Calculated properties

Q: What does DFT-r2SCAN give for rhombohedral ordered FeGe₀.₂Si₀.₈ (space group No. 166)?
A: The volume of the unit cell (hexagonal axes) is 313.5 Å³ and the number of atoms in the cell is 30.

Q: What does WC give for cubic platinum diantimonide (space group No. 225)?
A: The volume of the unit cell is 282.9 Å³, the number of atoms in the cell is 12 and the volume per atom is 23.57 Å³.

Q: What does DFT-PBE give for tetragonal potassium cobalt fluoride (space group No. 123)?
A: The conventional cell volume (5 atoms) is 69.45 Å³ and the volume per atom is 13.89 Å³.

Task: estimate the DFT-PBEsol result for tetragonal Al₃PAs₂ (space group No. 119).
Answer: unit cell volume (12 atoms) 265.4 Å³

Q: What does PET-OMat-S (machine-learned potential) give for orthorhombic indium monosulfide (space group No. 62)?
A: The cell volume V (Z = 4) is 194.1 Å³ and the volume per atom is 24.27 Å³.

Task: estimate the DFT-HSE06 result for chalcopyrite Ga₀.₅Al₀.₅P.
Answer: unit cell volume 327.6 Å³ and number of atoms in the cell 16

Q: What does r2SCAN+rVV10 give for rhombohedral In₃Se (space group No. 166)?
A: The volume of the unit cell (hexagonal axes, 12 atoms) is 313.6 Å³.

Task: estimate the DFT-r2SCAN result for Mo5As4Se (space group P-6m2).
Answer: volume of the unit cell 162.7 Å³ and number of atoms in the cell 10

Q: What does HSE03 give for tetragonal NbRh₃In₂ (space group No. 123)?
A: The unit cell volume (6 atoms) is 96.64 Å³ and the volume per atom is 16.11 Å³.

Task: estimate the DFT-PBEsol result for ScAu4Zn3 (space group P4/mmm).
Answer: volume of the unit cell (8 atoms) 129.6 Å³ and volume per atom 16.20 Å³

Task: estimate the r2SCAN+rVV10 result for orthorhombic TlPbBrCl₂ (space group No. 63).
Answer: volume of the unit cell (Z = 4) 621.6 Å³

Task: estimate the DFT-PBEsol result for monoclinic KBi₂NbO₆ (space group No. 12).
Answer: unit-cell volume (40 atoms) 613.4 Å³